rhombohedral AuBa2P (R3m, No. 160) was studied in HSE06, where its effective mass of electrons equals 0.43 m₀.

Within r2SCAN+D3(BJ)-ATM, P substituting for O (4-fold site) in CaTiO3 (Imma) (1 in 24) (remark: doubtful: it includes the strain energy of another functional's geometry) is found to have a substitution energy of 8.19 eV.

Within r2SCAN, tetragonal CuPd4Sr2As3 (P-4m2, No. 115) is found to have a N(E_F) of 0.48 per eV per atom.

Within PBEsol, L12 GaFe3 (biaxially strained by +2% in the (001) plane, cell otherwise fixed) is found to have a lowest zone-centre optic mode frequency (negative when imaginary) of 177.8 cm⁻¹.

Within r2SCAN+rVV10, amorphous boron calcium oxide (B0.55Ca0.45O1.275) (remark: a learned potential made the glass) is found to have a k_min(300 K) in the Cahill-Pohl model of 1.1 W/mK, a high-temperature limit of the Cahill-Pohl minimum thermal conductivity of 1.3 W/mK, a longitudinal sound velocity of 6.04 km s⁻¹ and a transverse acoustic velocity of 3.10 km s⁻¹.

Within r2SCAN+D3(BJ), a two-dimensional (2D) nanosheet of monoclinic ScSbSe2Te (Cm, No. 8) (layer count 1) is found to have a cleavage energy E_cl of 0.32 J/m^2.

monoclinic C7H11NO4 (P21, No. 4) was studied in r2SCAN with spin–orbit coupling, where its VB spin splitting equals 2 meV and its energy separation of the spin-split conduction bands equals 0.00 meV.

Hf on La's site next to interstitial H in hexagonal La2O3 (P-3m1) was studied in HSE06, where its (0/2+) transition level above the valence band equals 3.36 eV and its (0/2+) transition level below the conduction band equals 1.95 eV.